DFT results

At the r2SCAN with HSE06 band edges level, a N_S center in Zn2TeS (space group Cm) (Wyckoff position 2a (0.18, 0, 0.05)) shows a transition level above valence band (0/-1) of 0.05 eV and a transition level below conduction band (0/-1) of 2.06 eV.